r²SCAN+U predicts that Ba₃Bi₂MnO₉ (P3̄m1, trigonal) has an energy above hull of 41 meV/atom, a states at Fermi level of 0.07 per eV per atom, an unenhanced Sommerfeld coefficient of 2.6 mJ/(mol K²), a density of 7.67 g/cm³ and a formation energy with spin-orbit coupling of -2.131 eV/atom. PBEsol+DMFT predicts that Ni₄In₃Sn₂Sb (P3m1, trigonal) has an electronic heat capacity coefficient γ of 10.26 mJ/(mol K²). r2SCAN meta-GGA gives Zn5Al2 (P4/mbm) an energy above hull of 83 meV/atom, a cohesive energy of 1.99 eV/atom, a states at Fermi level of 0.32 per eV per atom, an unenhanced Sommerfeld coefficient of 5.25 mJ/(mol K²) and a density of 5.70 g/cm³. PBEsol+DMFT at 600 K with a fixed double counting gives Ti₃GeN₂ (P6₃/mmc, hexagonal) a magnetic ions' share of the states at the poorer edge of the gap by DMFT, taken as 0 if there is no gap or a wide band sets it of 0.00 % and an electronic heat capacity coefficient by DMFT of 7.02 mJ/(mol K²).